Calculated properties

At the r2SCAN+rVV10 level, Al1 K8 Sb4 (Fd-3m) shows a theoretical band gap of 0.00 eV.
At the r2SCAN level, Ac2 K2 O7 Rh1 (R-3c) shows a mean Bader charge (K) of 0.85 e, a mean Bader charge (Rh) of 1.92 e, a mean Bader charge (Ac) of 2.28 e and a mean Bader charge (O) of -1.17 e.
At the r2SCAN level, B2 Be2 Ca1 F1 Na1 O6 (Cc) shows a largest Pockels coefficient of 1.14 pm/V, a largest n3r of 4.74 pm/V and a largest n3r over the permittivity along the field of 0.60 pm/V.
According to r2SCAN, ReCo5 (Pmmn) has a density of 11.96 g/cm³, an energy above competing phases of 150 meV/atom, a cohesive energy of 5.05 eV/atom and a states at Fermi level of 0.97 per eV per atom.
At the r2SCAN+rVV10 level, a cadmium selenide (110) (F-43m)/magnesium oxide (100) (Fm-3m) stack shows a work of separation of 0.348 J/m², a shortest distance across of 2.42 Å and an interface dipole of 0.948 eV.
According to PBEsol, InGeGaTe3 (I4mm) (+1% biaxial strain in the (100) plane) has a lowest optical phonon at the zone centre (negative if imaginary) of -26.22 cm⁻¹.
According to r2SCAN+rVV10, Sb3 Sr1 Zn3 (P63/m) has a mean Bader basin volume (Sr) of 20.2 Å³, a mean Bader basin volume (Zn) of 18.7 Å³ and a mean Bader basin volume (Sb) of 38.5 Å³.
At the r2SCAN+DMFT at 600 K, paramagnetic level, O3 V1 Zr1 (R3c) (double counting: following, bands: r2scan, kelvin: 600) shows a paramagnet's largest lasting local moment along one axis by DMFT of 2.87 μB.
According to GW (G0W0 from r2SCAN), Ba2Sc2(B2O5)(BO3)2 (P-1) (start: r²SCAN) has a theoretical band gap of 7.63 eV.
According to r2SCAN, Hg1 S2 Zn1 (I-42d) has a shear modulus of 23.8 GPa, a Young's modulus of 63.8 GPa, a Poisson ratio of 0.34, a density of 6.09 g/cm³, a hydrostatic bulk modulus of 68.1 GPa and a universal anisotropy index of 1.0.
According to r2SCAN+rVV10, a lanthanum niobate (22-1) (C2/c)/aluminum arsenide (111)A (F-43m) stack has a work of separation of 1.49 J/m², a shortest distance across of 1.75 Å and an interface dipole of -0.437 eV.
According to r2SCAN, Co1 Sc3 Sn1 (P63/mmc) has a states at the Fermi level per eV per atom of its element (Sc 3d) of 0.29, a states at the Fermi level per eV per atom of its element (Co 3d) of 0.11, a states at the Fermi level per eV per atom of its element (Sn 5s) of 0.007 and a states at the Fermi level per eV per atom of its element (Sn 5p) of 0.16.